DFT results

Calculations on Na3Sc2AlSb3H3 (space group R3) with HSE06 (remark: doubtful: the cell is unstable against strain in DFT) yield a G_H of 9.48 GPa, a VRH Young's modulus of 26.30 GPa, an elastic tensor component C11 of 62.56 GPa, an elastic tensor component C12 of 55.75 GPa, an elastic tensor component C13 of 14.97 GPa and an elastic tensor component C33 of 61.91 GPa.
Calculations on a (110)-oriented surface of Pb₃Au (space group I4̄2m) (8.5 Å slab) with HSE06 (remark: doubtful: it includes the strain energy of another functional's geometry) yield a surface energy γ of 0.44 J m-2.